DFT results

Formula & Space group & Theory & Result \\
\hline
Pd₉Si₂ & Pnma, #62 & r2SCAN meta-GGA & NN Pd–Si separation 2.34 Å \\
PtSnSb & P2/m, #10 & r2SCAN meta-GGA & wavelength at the reflectance minimum 630 nm; reflectivity at the dip 49 % \\